Simulation summary

CrO3 (Amm2) by r²SCAN+rVV10 → electron occupation of the 3d subshell per chromium atom 3.9, VBM-referenced center of mass of the occupied Cr 3d partial DOS -3.97 eV, electron occupation of the 2p subshell per oxygen atom 4.5, VBM-referenced center of mass of the occupied O 2p partial DOS -2.58 eV